{"formula": "La-Mg-Pd compound LaMg3Pd2", "sg": "P6/mmm", "xc": "DFT (r2SCAN)", "energy above hull [meV/atom]": 50, "cohesive energy [eV/atom]": 3.43, "states at Fermi level [per eV per atom]": 0.50, "unenhanced Sommerfeld coefficient [mJ/(mol K²)]": 7.14, "density [g/cm³]": 5.52}
{"formula": "Ti2VGa2", "sg": "P4/mbm", "xc": "DFT (r2SCAN)", "energy above hull [meV/atom]": 31, "cohesive energy [eV/atom]": 4.37, "states at Fermi level [per eV per atom]": 0.43, "unenhanced Sommerfeld coefficient [mJ/(mol K²)]": 5.05, "density [g/cm³]": 5.98}
{"formula": "Fe-Ni-Ir compound FeNi14Ir", "sg": "Amm2", "xc": "DFT (r2SCAN)", "energy above hull [meV/atom]": 33, "cohesive energy [eV/atom]": 4.81, "states at Fermi level [per eV per atom]": 1.02, "unenhanced Sommerfeld coefficient [mJ/(mol K²)]": 38.4, "density [g/cm³]": 10.15, "formation energy with spin-orbit coupling [eV/atom]": -0.005}
{"formula": "TlICl5", "sg": "C2/c", "xc": "r2SCAN+rVV10", "energy above hull [meV/atom]": 96, "cohesive energy [eV/atom]": 2.06, "states at Fermi level [per eV per atom]": 0.10, "unenhanced Sommerfeld coefficient [mJ/(mol K²)]": 1.54, "density [g/cm³]": 4.00, "formation energy with spin-orbit coupling [eV/atom]": -0.560}